Simulation summary

Task: estimate the HSE result for cubic IrRhHgGa (space group F-43m).
Answer: heat of formation -0.17 eV atom⁻¹

Q: What does r²SCAN give for Ti6PdN (space group P-1)?
A: The heat of formation is -0.63 eV atom⁻¹.

Q: What does r²SCAN give for LaIrPdGe2 (space group I-4m2)?
A: The heat of formation is -0.81 eV atom⁻¹.

Q: What does r²SCAN give for Fe2MoAl (space group Fm-3m) (no spin)?
A: The heat of formation is 0.07 eV atom⁻¹.

Task: estimate the optB88-vdW result for cotunnite-type SnCl2 (space group Pnma).
Answer: heat of formation -1.26 eV atom⁻¹
In the lab, it shows a formation enthalpy of -328 kJ/mol, or -1.13 eV/atom (298 K).

Q: What does r²SCAN give for triclinic PbBi6O4(PO4)4 (space group P-1)?
A: The heat of formation is -1.95 eV atom⁻¹.

Task: estimate the r²SCAN result for tetragonal Ba6Zn6HfS14 (space group I4/mcm).
Answer: heat of formation -1.74 eV atom⁻¹

Q: What does GGA-PBEsol give for rhombohedral BaTiF6 (space group R-3m)?
A: The heat of formation is -3.69 eV atom⁻¹.

Task: estimate the r²SCAN result for cubic PdAgZn4 (space group F-43m).
Answer: heat of formation -0.18 eV atom⁻¹

Q: What does rVV10 give for orthorhombic Nb2WReS8 (space group Amm2)?
A: The heat of formation is -0.97 eV atom⁻¹.

Q: What does r²SCAN+rVV10 give for Cu2MoBr6 (space group R-3)?
A: The heat of formation is -0.73 eV atom⁻¹.

Task: estimate the PBEsol+D3(BJ) result for rhombohedral BaCuZnSn (space group R3m).
Answer: heat of formation -0.25 eV atom⁻¹